1. rhombohedral F$_3$Ga (R$\bar{3}$c), (11$\bar{2}$0) surface, half a layer of F termination above half a layer of F and F: r²SCAN computed gap at face 4.38 eV
2. cubic AuLiTe (F$\bar{4}$3m): r²SCAN volume 22 Å³/atom
3. C, interstitial B (B$_{i}$) diffusion, diamond-cubic, charge state -1, unpaired electrons: 2: r²SCAN migration barrier (in all three dimensions) 4.01 eV
4. BaNiO3-type BaSe$_3$Zr, neutral vacancy on the Zr sublattice, μ_Zr at the Zr-rich limit: r2SCAN+rVV10 (remark: Another defect let the crystal relax to a form that is 21 meV per atom lower, so the crystal is unstable at 0 K, and these numbers are for the undistorted form) unrelaxed formation energy 7.61 eV, change of net moment 0.0 μB
5. rhombohedral LaRh$_2$Sn (R$\bar{3}$m): r²SCAN mean Bader charge (La) 1.52 e, mean Bader charge (Rh) -0.86 e, mean Bader charge (Sn) 0.19 e
6. beta-C$_2$O$_4$Rb$_2$, CB electrons: HSE06 with spin–orbit coupling Seebeck coefficient at 300 K (doping 1e+18 per cm³) -539 μV/K, Seebeck coefficient at 300 K (doping 1e+19 per cm³) -342 μV/K, Seebeck coefficient at 300 K (doping 1e+20 per cm³) -160 μV/K, Seebeck coefficient at 300 K (doping 1e+21 per cm³) -49 μV/K
7. rhombohedral LaO$_3$Sc (R$\bar{3}$c): r²SCAN energy above hull 22 meV/atom, cohesive energy 7.11 eV/atom, density 5.79 g/cm³ [measured: LaO3Sc (perovskite, Pnma): density 5.786 g/cm³ (from unit-cell volume)]
8. hexagonal Ca$_2$IN (P6$_3$/mmc), P = 1 GPa: r²SCAN lowest optical phonon at the zone centre (negative if imaginary) 54.50 cm⁻¹, mean electronic relative permittivity 5.199, long-wavelength refractive index (mean over directions) 2.280, birefringence (extraordinary less ordinary index) 0.012